DFT results

Within SG4, MgLaScCd [Imm2] is found to have a unit cell volume of 205.8 Å³ and a number of atoms in the cell of 8.
LaMg6Al2 [P4/mmm] was studied in DFT (PBEsol), where its unit cell volume (9 atoms) equals 207.5 Å³.
trigonal MgZn5O6 [P-3m1] was studied in r²SCAN+D3(BJ)-ATM, where its unit cell volume (Z = 1) equals 114.9 Å³ and its volume per atom equals 9.575 Å³.
Within DFT-LDA, hexagonal nickel(II) sulfide is found to have a unit cell volume (4 atoms) of 50.01 Å³.